DFT (PBEsol) predicts that zinc-blende BiIn has a unit cell volume (Z = 4) of 303.8 Å³.
SG4 predicts that PdGe₂ (C2/m, #12) has a unit-cell volume (12 atoms) of 204.6 Å³ and a volume per atom of 17.05 Å³.